Calculated properties

According to DFT-HSE06, CaCu₂S₂ in P3̄m1 has a unit-cell volume (Z = 1) of 87.40 Å³. At the DFT-HSE06 level, CaPtSiGe₂ in I4mm shows a unit cell volume (Z = 2) of 189.7 Å³.